Simulation summary

We ran DFT-HSE06 on CaIrRuSn2 (I-4m2) and found that its calculated Eg is 0.00 eV.
We ran CAM-B3LYP on a fluorine atom occupying an oxygen lattice site (F_O) (site 2 of 3) in BaO6V2 (C2/m) (1 in 36) and found that its total spin magnetic moment of the cell is 1 μ_B and its largest local magnetic moment (spin contribution) is 0.456 μ_B.
We ran r2SCAN+rVV10 on Pm-3n V3Si(110) on R-3m RbTmS2(10-11) (remark: this method failed a lab check: work of separation) and found that its ideal work of separation is 1.34 J/m².
When Hg2K2O6Te (C2/m) is calculated with DFT-r2SCAN, the energy above hull (E_hull) is 37 meV per atom, the E_coh per atom is 3.10 eV atom⁻¹, the crystallographic density Dx is 6.44 g/cc and the E_form (SOC) is -1.090 eV atom⁻¹.
We ran DFT-r2SCAN on Rh3Sn2Zr2 (R3m) and found that its total spin magnetization with SOC is 0.99 μB per formula unit.
We ran DFT-PBEsol on InWO4 (C2/m) and found that its crystallographic density Dx is 8.41 g/cc and its decomposition energy (negative if stable) is 57 meV per atom.
We ran DFT-HSE06 on AgBi2Pd9 (P4/mmm) (at 2 GPa) and found that its mean atomic volume is 16.3 A^3/atom.
We ran DFT-r2SCAN on AlCu3Nb (Cmcm) (+0.75% uniaxial strain along [001]) and found that its electronic density of states near the Fermi level (within about 0.2 eV) is 0.437 states/eV per atom, its strain energy Es is 0.250 meV per atom and its axial stress under uniaxial loading (tensile positive) is 0.729 GPa.